First-principles data

r2SCAN gives ScAl2Si2 (space group No. 164) a min. optical phonon freq. at Γ (imag. as negative) of 162.1 cm^-1, an average linear thermal expansion coefficient at room temperature of 10.29 ×10⁻⁶ K⁻¹, a Grüneisen parameter at room temperature of 1.364, an isobaric heat capacity at room temperature of 111.05 J/(mol K) and a S(298.15 K) of 122.10 J/(mol K). PBEsol+DMFT gives Ni5AuSn6 (space group R-3) (-0.75% biaxial strain in the (0001) plane) an electronic specific heat coefficient of 14.90 mJ/(mol K²). r2SCAN gives Sc5YN6 (space group No. 10) a min. optical phonon freq. at Γ (imag. as negative) of 160.6 cm^-1, an average linear thermal expansion coefficient at room temperature of 7.956 ×10⁻⁶ K⁻¹, a Grüneisen parameter at room temperature of 1.812, an isobaric heat capacity at room temperature of 234.0 J/(mol K) and a S(298.15 K) of 197.6 J/(mol K). r2SCAN predicts that Ba3Ga4 (space group No. 71) has a convex hull distance ΔE_hull of 31 meV/atom, a cohesive energy (E_coh) of 2.99 eV per atom, a N(EF) of 0.82 per eV per atom, a bare electronic specific heat coefficient γ of 13.58 mJ/(mol K²) and a theoretical density of 5.01 g/cm³. r2SCAN predicts that MoCo2Zn2 (space group No. 65) has a convex hull distance ΔE_hull of 127 meV/atom, a cohesive energy (E_coh) of 3.52 eV per atom, a N(EF) of 0.49 per eV per atom, a bare electronic specific heat coefficient γ of 5.80 mJ/(mol K²) and a theoretical density of 8.57 g/cm³. r2SCAN gives La10In3Te3 (space group P-62m) a convex hull distance ΔE_hull of 58 meV/atom, a cohesive energy (E_coh) of 4.25 eV per atom, a N(EF) of 0.82 per eV per atom, a bare electronic specific heat coefficient γ of 31.0 mJ/(mol K²), a theoretical density of 6.50 g/cm³ and a ΔHf (incl. SOC) of -0.918 eV per atom. PBEsol+DMFT predicts that TaTiMn4B2 (space group No. 38) has an electronic specific heat coefficient of 31.480 mJ/(mol K²). r2SCAN gives AlAm3S6 (space group No. 36) a convex hull distance ΔE_hull of 0.0 meV/atom, a cohesive energy (E_coh) of 4.64 eV per atom, a N(EF) of 0.40 per eV per atom, a bare electronic specific heat coefficient γ of 9.3 mJ/(mol K²), a theoretical density of 6.52 g/cm³ and a ΔHf (incl. SOC) of -1.859 eV per atom.